Simulation summary

* CsPrHgSe3 (space group Cmcm): r²SCAN+rVV10 m$_{e}$* along a 0.25 m_0, effective mass of electrons along the crystallographic c axis 0.25 m_0, electron effective mass along b 0.44 m_0